formula	symmetry	case	method	remark	result
Zn4Pb3Se3Te4	R3m	-	HSE06	-	theoretical smallest valence-to-conduction band gap at the same k-point 1.119 eV
CaIr2Zn5	Immm	-	r²SCAN	-	colour parameter L* 81; color coordinate a* -2; colour coordinate b* 3; CIE 1976 a,b chroma 3
Ca6ZrS8	Fm-3m	-	r²SCAN	-	1D u_rms(Ca) at 0 K 0.051 angstrom; 1D u_rms(Zr) at 0 K 0.039 angstrom; 1D u_rms(S) at 0 K 0.051 angstrom
Zn2(SeO3)F2	Pnma	calculated at 600 K	r²SCAN	-	κ_L along a 1.7 W/m-K; b-axis lattice thermal conductivity 2.6 W/m-K; lattice part of the thermal conductivity along c 1.6 W/m-K
Zn2FeTeO6	P1	-	HSE06	-	theoretical band gap 1.30 eV
SrMnPF	P4/nmm	-	r²SCAN	-	abs(C_Q) for Mn 21.7 MHz; highest NQR transition frequency for Mn 6.52 MHz; electric field gradient (EFG) V_zz at phosphorus nuclei -1.63 ×10²¹ V/m²; asymmetry parameter of the electric field gradient at P 0.00; electric field gradient (EFG) V_zz at fluorine nuclei 1.03 ×10²¹ V/m²; asymmetry parameter of the electric field gradient at F 0.00
Ir3Cu	C2/m	-	r²SCAN	-	colour parameter L* 89; color coordinate a* 1; colour coordinate b* 2; CIE 1976 a,b chroma 3
La6Zn5Sb	Cmmm	-	r²SCAN	-	⟨q_Bader⟩(La) 1.17 e; ⟨q_Bader⟩(Zn) -1.08 e; ⟨q_Bader⟩(Sb) -1.64 e
La3SiSb	Cmmm	-	r2SCAN+rVV10	-	magnetic moment per atom 0.00 μB/atom
RbAlThS4	P2_1/m	-	r2SCAN + spin-orbit coupling	-	hole-band spin splitting 0.00 meV; valence-band spin-splitting coefficient α 0.00 eV Å; conduction-band spin splitting 0.00 meV; conduction-band spin-splitting coefficient α 0.00 eV Å
LuWO4	I4_1/a	-	r2SCAN+U	-	hull distance 38 meV/atom; mass per unit volume 9.76 g/cc
Gd2Pt(001) surface	Pnma	-	the study of a molecule's splitting in DFT (r2SCAN, on a path from the gas that only a learned potential relaxed)	on (001)	dissociative adsorption barrier of gas-phase H2S (r2SCAN) 0.00 eV
Zn7Be4Si5B2O24	P1	-	HSE06	-	theoretical direct band gap 5.41 eV; mass per unit volume 3.96 g/cc; energy relative to competing phases 57 meV/atom
BiPdS	P213	-	r²SCAN	-	middle principal plasma frequency normalised by the highest 1; α_sol (flat surface) 49 %; daylight transmittance at a film thickness of 10 nm 27 %; localized surface plasmon resonance quality factor −ε_1/ε_2 at 633 nm 0.00; spectral reflectance at 633 nm 49 %; ΔR between polarizations at 633 nm 0 points
Tl2PuF6	P4_2/mnm	-	r²SCAN	-	ΔE_f -2.99 eV/atom
Sc2SiSe	Cmcm	neutral V_Se, Se-rich growth conditions	r²SCAN	-	ΔE_f 4.37 eV
SnWO4	Pnna	-	r²SCAN	-	modulus of elasticity in shear 44 GPa; Young's modulus 111 GPa
Rb2Pt3NpS6	Fmmm	-	r2SCAN+rVV10	-	hole effective mass along [001] 3.0 m_0; hole effective mass along the a axis 3.4 m_0; m*_h,b 32 m_0
Ti2Ru5B4	Pbam	-	r²SCAN	-	ΔE_f -0.60 eV/atom
Cu3(OH)2F4	P2_1/c	-	r²SCAN	-	maximum phonon wavenumber 3413 cm-1; maximum longitudinal phonon frequency at the Gamma point 3413 cm-1; average phonon wavenumber 552 cm-1; θ_D (from mean phonon frequency) 1060 K; maximum phonon gap width Δω_max 2269 cm-1; zero-point energy (ZPE) 102.7 meV/atom
CsTl3Cl4	Cmmm	-	HSE06	-	theoretical band gap 3.65 eV
In2(CN2)3	R-3c	O on N's site	DD-RSH-CAM	further charges may be stable	(0/+1) charge transition level above the VBM 4.01 eV; (0/+1) charge transition level below the CBM 0.68 eV; (-1/0) charge transition level above the VBM 4.37 eV; (-1/0) charge transition level below the CBM 0.32 eV
CaCu2Au4	I4/mmm	-	the Boltzmann equation for a metal (on r2SCAN's electron-phonon coupling, with PBEsol's spin-orbit correction)	-	r2SCAN electron mean free path at room temperature, including any spin-orbit correction 11.0 nm; phonon contribution to the electrical resistivity at room temperature at the r2SCAN level, with any spin-orbit coupling (SOC) correction included 13.16 μΩ-cm; electrical resistivity of a square nanowire 8 nm wide at room temperature (r2SCAN, with any SOC correction) 28.2 μΩ-cm; τ_Drude(300 K) 12.2 fs; resistivity along the most resistive direction divided by that along the least resistive (r²SCAN, any spin-orbit correction included) 1.21; r2SCAN electron-phonon resistivity at room temperature in the lowest-resistivity direction, including any SOC correction 12.40 μΩ-cm
K2TlAs	P21/m	-	r2SCAN+rVV10	-	ΔE_f -0.43 eV/atom
Cs2ReO2F4	C2/m	-	r²SCAN	-	ΔE_f -2.53 eV/atom
cubic perovskite MgCoH3	-	-	HSE06	-	theoretical band gap 3.44 eV
C8H8F4I2N2	P2_1/c	-	r2SCAN + spin-orbit coupling	-	hole-band spin splitting 0.00 meV; valence-band spin-splitting coefficient α 0.00 eV Å; conduction-band spin splitting 0.00 meV; conduction-band spin-splitting coefficient α 0.00 eV Å
Zn2CrO4	Imma	-	r2SCAN+U	-	Drude plasma frequency 1.29 eV; v_F,rms 2.03 ×10⁵ m/s; interconnect figure of merit ρλ 62.7 ×10⁻¹⁶ Ω m²; minimum plasma frequency 0.91 eV; ω_p,max 1.60 eV; figure of merit ρλ along the optimal transport axis 44.2 ×10⁻¹⁶ Ω m²
SnSi2CGe2	Imm2	-	BEEF-vdW	-	density of states within about 0.2 eV of the Fermi energy 0.215 states/eV per atom
V4GaGe	P4/mmm	-1% isotropic strain within the (001) plane	HSE06	without LO-TO splitting	ω_max(Γ) 365 cm-1
Y2Co2CSn2	C2/m	-	SOGGA	doubtful: it includes the strain energy of another functional's geometry	ΔE_f -0.54 eV/atom
Ca3In2Br8	C2/m	-	r2SCAN+rVV10	-	energy separation between the two highest valence bands 0.05 eV